Calculated properties

BaSrCl2Br2 (P4mm)
functional: hybrid DFT (HSE06)
remark: doubtful: it includes the strain energy of another functional's geometry
energy of mixing from SrClBr and BaClBr in the P4/nmm structure: 6.724 meV/atom